{"formula": "AgZnGaF6", "sg": "P-31c", "case": "at 300 K", "xc": "r2SCAN", "median heat-carrier MFP [nm]": 5.8, "median heat-carrier speed [km/s]": 1.8, "thermal-conductivity-weighted median phonon lifetime [ps]": 3.6}
{"formula": "AgCuPS4", "sg": "I-4", "case": "at T = 300 K", "xc": "r2SCAN", "median heat-carrier MFP [nm]": 34, "median heat-carrier speed [km/s]": 2.0, "thermal-conductivity-weighted median phonon lifetime [ps]": 15}
{"formula": "Mg3BiSb", "sg": "P3m1", "case": "at 300 K", "xc": "r2SCAN+rVV10", "median heat-carrier MFP [nm]": 8.3, "median heat-carrier speed [km/s]": 1.9, "thermal-conductivity-weighted median phonon lifetime [ps]": 5.2}
{"formula": "BaCuO2", "sg": "Cmcm", "case": "at T = 600 K", "xc": "r2SCAN", "median heat-carrier MFP [nm]": 2.8, "median heat-carrier speed [km/s]": 2.6, "thermal-conductivity-weighted median phonon lifetime [ps]": 0.93}
{"formula": "Cu2ZnO4", "sg": "R3m", "case": "at T = 300 K", "xc": "r2SCAN", "median heat-carrier MFP [nm]": 110, "median heat-carrier speed [km/s]": 3.2, "thermal-conductivity-weighted median phonon lifetime [ps]": 28}
{"formula": "sarcopside-type Ni3(PO4)2", "sg": "P21/c", "case": "at T = 600 K", "xc": "r2SCAN+U", "median heat-carrier MFP [nm]": 21, "median heat-carrier speed [km/s]": 3.5, "thermal-conductivity-weighted median phonon lifetime [ps]": 5.0}
{"formula": "Ir2S3", "sg": "Pbcn", "case": "at T = 600 K", "xc": "r2SCAN", "median heat-carrier MFP [nm]": 54, "median heat-carrier speed [km/s]": 2.9, "thermal-conductivity-weighted median phonon lifetime [ps]": 20}
{"formula": "Rb2HgO2", "sg": "I4/mmm", "case": "at 300 K", "xc": "r2SCAN", "median heat-carrier MFP [nm]": 15, "median heat-carrier speed [km/s]": 1.4, "thermal-conductivity-weighted median phonon lifetime [ps]": 11}